Calculated properties

C7H4N2O2Se (P21) was studied in r2SCAN+rVV10, where its unit cell volume (32 atoms) equals 369.6 Å³. Within r²SCAN, MgSc₂N (P6₃/mmc, No. 194) is found to have a unit cell volume of 142.8 Å³ and a number of formula units Z of 2.